DFT results

At the r2SCAN level, MgI2O6 (space group No. 4) shows a cell volume of 267.1 Å³ and a number of formula units Z of 2.
At the PBE level, Ir7Zr4Ge6 (space group No. 229) shows a cell volume (34 atoms) of 557.9 Å³.
According to PBEsol, AuLi3Se2 (space group Cmme) has a cell volume (Z = 4) of 593.3 Å³.
According to r2SCAN, YTm3C2O2 (space group No. 160) has a cell volume (hexagonal axes, 24 atoms) of 349.9 Å³.
At the MACE-MPA-0 (machine-learned potential) level, ε-Ti2N shows a cell volume of 73.85 Å³ and a number of atoms in the cell of 6.
At the PET-OMAD-S (machine-learned potential) level, Li3AgH8N4 (space group No. 82) shows a cell volume (32 atoms) of 268.1 Å³ and a volume per atom of 8.378 Å³.
According to r2SCAN, pyrite-type OsO2 has a cell volume of 116.2 Å³ and a number of formula units Z of 4.
According to PBEsol, bcc Na has a cell volume (2 atoms) of 71.64 Å³ and a volume per atom of 35.82 Å³.
According to r²SCAN0, OsBeSi (space group No. 107) has a cell volume of 66.73 Å³ and a number of atoms in the cell of 6.
According to r²SCAN+rVV10, CrMnRbSe3 (space group No. 11) has a cell volume of 300.8 Å³ and a number of formula units Z of 2.
According to r2SCAN, CuLuO2 (space group No. 166) has a cell volume (hexagonal axes, Z = 3) of 175.0 Å³.
At the PBEsol level, Al2La8Sb2SeS3 (space group No. 12) shows a cell volume of 919.1 Å³ and a number of formula units Z of 2.